First-principles data

[EV93] CH7N7O4 (Pc), at 4 GPa: CBM effective mass = 3.54 m₀
[PBEsol+D3(BJ)] rhombohedral Bi2SbGaS6 (R3m) (remark: doubtful): CBM effective mass = 0.31 m₀